Computed values

Compound, Space group, System, Method, Remark, Double acceptor level (-1/-2) above E_v [eV]
monoclinic HfO2, P21/c, Sc on Hf's site next to interstitial Li, r2SCAN, some electrons of Sc_Hf–Li_i(-1) may be the host's own; at or just beyond a band edge in HSE06, 4.84